| crystal | symmetry | case | theory | result |
|---|---|---|---|---|
| ordered In0.5Al0.5P0.25As0.75 | No. 35 | (001)-plane biaxial strain: +1.5% | r²SCAN | strain-induced change in total energy 3.446 meV per atom; average in-plane normal stress (+ tensile, − compressive) 1.469 GPa |
| Sc2SbBi | No. 166 | - | PBEsol | bulk modulus B_0 68 GPa |
| ZnSn0.625Ge0.375As2 | I-42d | random alloy | HSE06 | calculated E_gap with SO coupling 0.76 eV; calculated bowing parameter b of the energy gap 0.18 eV |
| MnTa3S8 | No. 186 | - | r²SCAN | average partial charge on manganese by Bader partitioning 1.32 e; average partial charge on tantalum by Bader partitioning 2.12 e; average partial charge on sulfur by Bader partitioning -0.96 e |
| Sc9In3O2 | No. 164 | - | r²SCAN | Sc–O nearest-neighbor distance 2.21 Å; Sc–In nearest-neighbor distance 3.16 Å |
| Mn3Co20B6 | No. 225 | - | r²SCAN | phonon cutoff frequency 575 1/cm; centroid of the phonon DOS 275 1/cm; Θ_D from the first moment of the phonon DOS 527 K; widest gap in the phonon density of states 104 1/cm; energy of zero-point lattice vibrations 51.1 meV per atom; specific heat at constant volume at 298 K 0.436 J g⁻¹ K⁻¹ |
| BaSnTeO6 | P-31c | - | r²SCAN | V_zz(Ba) -10.6 ×10²¹ V/m²; asymmetry parameter of the electric field gradient at Ba 0.00; absolute value of eQV_zz/h at the barium nucleus 60.6 MHz; highest ν_NQR(Ba) 30.3 MHz; V_zz(Sn) 5.17 ×10²¹ V/m²; asymmetry parameter of the electric field gradient at Sn 0.00 |
| MnFeF5·2H2O | Imma | - | r2SCAN+U | mean Bader atomic volume of manganese 9.9 Å³; mean Bader atomic volume of iron 7.2 Å³; mean Bader atomic volume of oxygen 17.9 Å³; mean Bader atomic volume of hydrogen 1.9 Å³; mean Bader atomic volume of fluorine 14.6 Å³ |
| CsScSe2 | R3m | - | HSE06 | calculated band gap 2.36 eV |
| UCo2 | No. 227 | - | PBEsol | formation enthalpy -0.25 eV atom⁻¹ |
| InAs5O9 | No. 147 | - | r2SCAN+rVV10 | net magnetic moment μ 0.00 μB per atom |
| Hg2NpO4 | P-1 | at 300 K | r2SCAN+rVV10 | median group velocity of heat-carrying phonons along the direction of highest thermal conductivity 1.9 km s⁻¹; median relaxation time τ of the heat carriers in the direction of maximum thermal conductivity 3.3 ps |
| BiTeCl | No. 186 | nanosheet, 3-layer slab | PET-OMAD-S+D3(BJ) (machine-learned potential) | energy of cleavage 0.51 J m⁻² |
| HgH4Se | No. 2 | - | r2SCAN+rVV10 | total DOS at the Fermi energy calculated with SOC 0.09 per eV per atom |
| RbUO3F | No. 11 | - | r²SCAN | average partial charge on rubidium by Bader partitioning 0.89 e; average partial charge on uranium by Bader partitioning 3.08 e; average partial charge on oxygen by Bader partitioning -1.07 e; average partial charge on fluorine by Bader partitioning -0.77 e |
| KBa2BiO | No. 123 | - | r²SCAN | harmonic average of the effective mass of holes over crystal directions 0.244 mₑ |